DFT results

r2SCAN predicts that Zr₅Fe₄Au (P4/mmm) has a largest spin magnetic moment in an atom-centered sphere of 2.02 μB.
r2SCAN predicts that CaCo₃Rh₃As₄ (P-6m2) has a largest spin magnetic moment in an atom-centered sphere of 1.48 μB.
r2SCAN gives CrMnB (C2/c) a largest spin magnetic moment in an atom-centered sphere of 1.95 μB, an average spin splitting within 1 eV below the valence band maximum of 0.155 eV, a mean spin-splitting energy over the first 1 eV of the unoccupied bands of 0.17 eV and a highest degree of spin polarisation of an electric current of 15 %.
r2SCAN+U predicts that BiFeSc₂O₆ (R3) has a largest spin magnetic moment in an atom-centered sphere of 4.01 μB.
r2SCAN+U gives triclinic Cu₄O(AsO₄)₂ a largest spin magnetic moment in an atom-centered sphere of 0.73 μB.
r2SCAN gives Zr₂CoCu (P2₁/m) a largest spin magnetic moment in an atom-centered sphere of 0.75 μB.
r2SCAN predicts that TlMnVSe₃ (Cmcm) has a largest spin magnetic moment in an atom-centered sphere of 3.94 μB and a stabilization energy of the best altermagnetic state over the best competing magnetic state of -75 meV per magnetic atom.
r2SCAN predicts that Hf₃Mn₄Ge₄ (Immm) has a largest spin magnetic moment in an atom-centered sphere of 3.14 μB and a stabilization energy of the best altermagnetic state over the best competing magnetic state of -26 meV per magnetic atom.
r2SCAN gives SrCrSeO₆ (C2) a largest spin magnetic moment in an atom-centered sphere of 1.60 μB.
r2SCAN gives Ba₂CuWO₆ (I4/mmm) a largest spin magnetic moment in an atom-centered sphere of 0.68 μB.
r2SCAN gives ScMnCu4Zn2 (P4/mmm) a largest spin magnetic moment in an atom-centered sphere of 3.83 μB.
r2SCAN predicts that MgFe₂NiC (P4/mmm) has a largest spin magnetic moment in an atom-centered sphere of 2.28 μB and a stabilization energy of the best altermagnetic state over the best competing magnetic state of -153 meV per magnetic atom.
r2SCAN+rVV10 predicts that K₃YPu₂S₆ (C2/m) has a largest spin magnetic moment in an atom-centered sphere of 4.73 μB.
r2SCAN predicts that CmZnAsO (P4/nmm) has a largest spin magnetic moment in an atom-centered sphere of 6.34 μB.
r2SCAN predicts that MnRuRhAl (F-43m) has a largest spin magnetic moment in an atom-centered sphere of 3.53 μB.
r2SCAN gives Mn₄FeZnN₂ (P-6m2) a largest spin magnetic moment in an atom-centered sphere of 3.04 μB.
r2SCAN+rVV10 predicts that C₄H₁₆Fe₃N₄Se₄ (C2/c) has a largest spin magnetic moment in an atom-centered sphere of 3.37 μB and a stabilization energy of the best altermagnetic state over the best competing magnetic state of -16 meV per magnetic atom.
r2SCAN+U predicts that Ni₂InGeO₆ (P1) has a largest spin magnetic moment in an atom-centered sphere of 1.63 μB.
r2SCAN+U predicts that Ce₂Ti₂SiO₉ (C2/m) has a largest spin magnetic moment in an atom-centered sphere of 0.94 μB.
r2SCAN+rVV10 predicts that Na₂PaPo₃ (C2/m) has a largest spin magnetic moment in an atom-centered sphere of 1.11 μB.
r2SCAN+rVV10 gives KUH₂Br₈ (P-1) a largest spin magnetic moment in an atom-centered sphere of 1.20 μB.
r2SCAN gives GdNiSi₂ (Cmcm) a largest spin magnetic moment in an atom-centered sphere of 7.08 μB.
r2SCAN gives KSrRhO₃ (C2/m) a largest spin magnetic moment in an atom-centered sphere of 1.00 μB.
r2SCAN+U predicts that RbKCoO₃ (P2₁/m) has a largest spin magnetic moment in an atom-centered sphere of 2.12 μB.
r2SCAN gives Mn₂Pd₃Pt₃ (Pmmm) a largest spin magnetic moment in an atom-centered sphere of 4.12 μB.
r2SCAN predicts that Ti₃ZnIn (C2/m) has a largest spin magnetic moment in an atom-centered sphere of 0.87 μB.
r2SCAN gives GdCuO₃ (R-3c) a largest spin magnetic moment in an atom-centered sphere of 6.86 μB, an average spin splitting within 1 eV below the valence band maximum of 0.019 eV and a mean spin-splitting energy over the first 1 eV of the unoccupied bands of 0.012 eV.
r2SCAN gives Sc₃In₂Ga (P4/mmm) a largest spin magnetic moment in an atom-centered sphere of 0.43 μB.
r2SCAN gives ScCoNiP₂ (I-4m2) a largest spin magnetic moment in an atom-centered sphere of 0.95 μB.
r2SCAN gives CuV₃(PO₄)₆ (R3) a largest spin magnetic moment in an atom-centered sphere of 1.13 μB.
r2SCAN gives CuCrHfS₄ (P2/m) a largest spin magnetic moment in an atom-centered sphere of 2.74 μB.
r2SCAN gives BaCrN₂ (Cmce) a largest spin magnetic moment in an atom-centered sphere of 1.03 μB.